DFT results

Compound & Symmetry & Case & experimental value & Method & Remark & Result \\
\hline
Sb3Se8V & No. 166 & freestanding sheet, 1L & - & r2SCAN+D3(BJ) & - & energy of cleavage 0.33 J m⁻² \\
AuAgF6 & P312 & - & - & r2SCAN meta-GGA & - & me* 1.22 m_0 \\
I2O15S4 & No. 1 & hole transport & - & HSE06 with spin–orbit coupling & The holes are so heavy that they may hop rather than move in bands, which the calculation assumes & thermopower at 300 K for a doping level of 1e+18 cm⁻³ 646 μV K⁻¹; thermopower at 300 K for a doping level of 1e+19 cm⁻³ 448 μV K⁻¹; thermopower at 300 K for a doping level of 1e+20 cm⁻³ 254 μV K⁻¹; thermopower at 300 K for a doping level of 1e+21 cm⁻³ 81 μV K⁻¹ \\
BiO6SbW & No. 5 & (100) surface plane & - & r2SCAN+rVV10 & a learned potential puts a cut that couldn't be used 0.12 J/m² lower & surface EA (semi-local DFT) 5.39 eV; surface ionization energy (IE) calculated with a semilocal XC functional 7.07 eV \\
A15 Cr3Ge & - & - & band gap = 0 eV (A15, a metal, no gap) & DFT-LDA & - & calculated E_gap 0.00 eV \\
CoFeNi3 & No. 63 & - & - & r2SCAN meta-GGA & - & Vzz(Fe) 1.38 ×10²¹ V/m²; EFG asymmetry parameter η at the Fe site 0.67; Vzz(Co) -1.55 ×10²¹ V/m²; EFG asymmetry parameter η at the Co site 0.58; Co quadrupolar coupling magnitude 15.8 MHz; frequency of the uppermost Co NQR line 3.26 MHz \\
Pnnm RuSb2(101) with an Im-3m Ta(100) overlayer & - & - & - & r2SCAN+rVV10 & - & smallest cross-interface atomic separation 2.63 Å; interfacial dipole shift -0.98 eV \\
Ba2Zn & I4/mmm & (101) surface, ending in Ba over Zn & - & r2SCAN+rVV10 & - & outward displacement of the outermost Ba atoms relative to the slab centre -0.02 Å \\
NbO4Sc & No. 15 & - & - & SevenNet-0 (machine-learned potential) & - & ΔHf -3.01 eV per atom \\
GaHfN2Ta2 & No. 194 & - & - & r2SCAN meta-GGA & - & gallium 4s density of states at the Fermi energy per eV per gallium atom 0.059; gallium 4p density of states at the Fermi energy per eV per gallium atom 0.18; hafnium 5d density of states at the Fermi energy per eV per hafnium atom 0.32; tantalum 5d density of states at the Fermi energy per eV per tantalum atom 0.75; nitrogen 2p density of states at the Fermi energy per eV per nitrogen atom 0.13 \\
AlCo2La & No. 166 & - & - & r2SCAN meta-GGA & - & magnetization M 0.00 Bohr magnetons per atom \\
Ca7N2Sb3 & No. 139 & - & - & r2SCAN+rVV10 & - & ΔHf -1.26 eV per atom \\
Au3IrZr2 & No. 38 & - & - & r2SCAN meta-GGA & - & cell volume per atom 18.2 Å³ per atom \\
Ba2NiReO6 & Fm-3m & - & - & r2SCAN+U & - & magnitude of ms(Ni) with SOC 1.74 μ_B; magnitude of ms(Re) with SOC 0.46 μ_B; net spin magnetic moment including spin–orbit interaction 2.96 μB per formula unit \\
Ga2STe & No. 164 & - & - & r2SCAN+D3(BJ) & - & ΔHf -0.54 eV per atom \\
CaBiMn2O6 & Pmn21 & - & - & r2SCAN+U & - & stiffness matrix element C55 92.4 GPa; stiffness matrix element C66 104 GPa \\
Ir2TiY & No. 225 & - & - & r2SCAN meta-GGA & - & reflectance at 450 nm 42 %; reflectance at 550 nm 44 %; reflectance at 633 nm 56 %; reflectance at 650 nm 59 % \\
La15GdO24 & C2 & - & - & r2SCAN meta-GGA & - & switching energy barrier ΔE (upper limit) 117 meV per atom; potential-well depth of the polar phase (upper limit) 117 meV per atom; upper bound on the theoretical polarization switching field 39.5 MV/cm; total-energy difference E(nonpolar reference) − E(polar) 117 meV per atom \\
Cl6CsNbTl & No. 15 & - & - & HSE06 hybrid DFT & - & calculated direct band gap 1.64 eV \\
Rb2BaTlAs2 & Pmc21 & - & - & r2SCAN+rVV10 & - & barium 5d density of states at the Fermi energy per eV per barium atom 0.12; thallium 6s density of states at the Fermi energy per eV per thallium atom 0.24; thallium 6p density of states at the Fermi energy per eV per thallium atom 0.18; arsenic 4s density of states at the Fermi energy per eV per arsenic atom 0.023; arsenic 4p density of states at the Fermi energy per eV per arsenic atom 0.43 \\
SrMg4In8 & I4/mmm & - & - & r2SCAN meta-GGA & - & strontium 4d density of states at the Fermi energy per eV per strontium atom 0.37; indium 5s density of states at the Fermi energy per eV per indium atom 0.13; indium 5p density of states at the Fermi energy per eV per indium atom 0.35 \\
Fe5Si & No. 164 & - & - & phonons alone in PBEsol, with the spins held in order, at 300 K & - & phonon-limited electron mean free path at 300 K 11.1 nm; electron-phonon resistivity ρe-ph at T = 300 K 21.20 micro-ohm cm \\
CaBr2·2H2O & C2/m & - & - & r2SCAN+rVV10 & - & Vzz(Br) 4.86 ×10²¹ V/m²; EFG asymmetry parameter η at the Br site 0.49; Br quadrupolar coupling magnitude 36.3 MHz; frequency of the uppermost Br NQR line 18.8 MHz \\
HfReS8Sn2 & No. 12 & - & - & r2SCAN+D3(BJ) & - & ΔHf -0.80 eV per atom \\